Computed values

1. CuK3O [Pm-3m, No. 221]: r²SCAN magnetic moment 0.00 μB per atom
2. Co4ZnGa3 [R-3m], (11-20) surface, 8.0 Å film: PBEsol mean distance to the nearest neighbour 2.415 Å, distance between the film's outermost nuclei 6.377 Å, shortest distance between two atoms 2.379 Å
3. Ho2Ni3Si5 [Ibam, No. 72]: r²SCAN density 7.31 g/cm³, energy above competing phases -17 meV/atom, states at Fermi level 0.24 per eV per atom
4. Br6Na2RbTl [R3, No. 146]: HSE06 theoretical least direct gap 2.70 eV, theoretical band gap with spin-orbit coupling 2.53 eV, theoretical least direct gap with spin-orbit coupling 2.56 eV
5. CuPd3Sr2 [P63/mmc, No. 194]: r²SCAN mean Bader charge (Sr) 1.30 e, mean Bader charge (Pd) -0.79 e, mean Bader charge (Cu) -0.22 e
6. (C3H6O)(Br2) [C2/c, No. 15]: r2SCAN+SOC valence split off energy 0.18 eV, valence spin splitting 0.00 meV, valence spin splitting coefficient α 0.00 eV Å, conduction spin splitting 0.00 meV, conduction spin splitting coefficient α 0.00 eV Å
7. MgRhSi [Pnma, No. 62]: r²SCAN field gradient Vzz (Si) 3.35 ×10²¹ V/m², field gradient's asymmetry (Si) 0.27
8. Sb4Te3 [R-3m]: r2SCAN+rVV10 states at the Fermi level per eV per atom of its element (Sb 5s) 0.002, states at the Fermi level per eV per atom of its element (Sb 5p) 0.034, states at the Fermi level per eV per atom of its element (Te 5s) 0.003, states at the Fermi level per eV per atom of its element (Te 5p) 0.017
9. skutterudite As12LaOs4, -1.6% strain applied along the [111] axis: optB88-vdW density of states within about 0.4 eV of the Fermi level 0.577 states/eV per atom
10. GaAlN2 [Pmc21], N on Ga's site, in the growth that favours it most: r2SCAN with HSE06 band edges formation energy with Fermi level at valence band top (charge +2) 6.14 eV, formation energy with Fermi level at valence band top (charge +1) 7.06 eV, formation energy with Fermi level at valence band top (charge 0) 9.28 eV, formation energy with Fermi level at valence band top (charge -1) 11.60 eV, formation energy with Fermi level at valence band top (charge -2) 15.29 eV
11. scheelite-type O4SrW, tungsten self-interstitial (W_i): r2SCAN with HSE06 band edges (remark: further charges may be stable) unpaired electrons (charge +4) 0.00, unpaired electrons (charge +3) 1, unpaired electrons (charge +2) 0.00, unpaired electrons (charge +1) 1, unpaired electrons (charge 0) 0.00
12. Pd13Se2 [P-1]: r²SCAN states at the Fermi level 0.81 per eV per atom